## Ti5RuPd4 (space group P4/mmm)
DFT (r2SCAN) results
net magnetic moment: 0.89 μB per formula unit

## lutetium arsenate (space group I4_1/amd)
hybrid DFT (HSE06) results
net moment per formula unit: 0.00 μB

## ReFe3Si4 (space group Im-3m)
DFT (r2SCAN) results
net magnetic moment: 0.00 μB per formula unit

## Fe2Co2Al (space group R-3m)
DFT-LDA results
net moment per formula unit: 7.06 μB

## CeAuSb2 (space group P4/nmm)
DFT-LDA results
magnetic moment: 0.43 μB/formula unit

## B-tantalum pentoxide (space group C2/c)
r²SCANh results
net magnetic moment: 0.00 μB/formula unit

## copper germanate (space group R3c)
TM results
remark: another spin order may be lower
total spin moment: 1.0 μB/formula unit

## Fe2Co4Ge2C (space group I4/mmm)
DFT (r2SCAN) results
total spin moment: 0.00 μB/formula unit

## GdHfTeI5 (space group P1)
DFT (r2SCAN) results
total magnetic moment per formula unit: 7.00 μB

## Ca4Os6O19 (space group I23)
DFT (r2SCAN) results
total magnetic moment: 0.00 μB per formula unit

## Mn4Fe2PtNi3 (space group P4mm)
DFT (PBEsol) results
remark: another spin order may be lower
net magnetic moment: 13.78 μB per formula unit

## MnWSe4 (space group P2/c)
hybrid DFT (HSE06) results
remark: another spin order may be lower
magnetic moment per formula unit: 3.07 μB

## CaPdAl (space group Pbcm)
DFT (r2SCAN) results
magnetic moment: 0.00 μB per formula unit

## Na3ScBr6 (space group P2_1/c)
r²SCAN+rVV10 results
total moment μ_tot: 0.00 μB per formula unit

## RhTeI (space group C2/m)
r²SCAN+D4 results
total moment μ_tot: 0.00 μB per formula unit

## TlCaCl3 (space group Pnma)
r²SCAN+rVV10 results
net magnetic moment: 0.00 μB per formula unit

## Zr2Cu2Zn15 (space group R-3m)
DFT (r2SCAN) results
net magnetic moment per f.u.: 0.00 Bohr magnetons

## HfTiO (space group P3m1)
DFT (r2SCAN) results
net magnetic moment: 0.00 μB/formula unit

## BaHfWO6 (space group P-1)
DFT (r2SCAN) results
total moment μ_tot: 0.00 μB per formula unit

## Nb3Co2Mo2 (space group R-3m)
DFT (r2SCAN) results
remark: another spin order may be lower
magnetic moment per formula unit: 3.94 μB

## YZn2 (space group P6/mmm)
DFT (r2SCAN) results
total magnetic moment: 0.00 μB/formula unit

## tetragonal Rb2KInF6
DFT (r2SCAN) results
net moment per formula unit: 0.00 μB

## Tl3BaSr8PdNb11O40 (space group Pm)
r²SCANh results
total magnetic moment: 0.00 μB per formula unit

## titanium trichloride (space group Pnnm)
DFT (PBE) results
total moment μ_tot: 1.0 μB per formula unit